Q: What does r2SCAN give for LaVO4 (space group P21/c)?
A: The conventional cell volume is 336.5 Å³ and the number of atoms in the cell is 24.

Task: estimate the M06-SX result for trigonal PtAgNaH6 (space group No. 149).
Answer: unit cell volume 103.7 Å³, number of atoms in the cell 9 and volume per atom 11.52 Å³